crystal  space group  functional  density of states N(E) averaged over approximately EF ± 0.2 eV [states/eV per atom]
Sc2TaRu3Si3 (scandium tantalum ruthenium silicide)  Amm2, No. 38  DFT (r2SCAN)  0.378
WPt2SSe5  P3m1, No. 156  optB88-vdW  0.176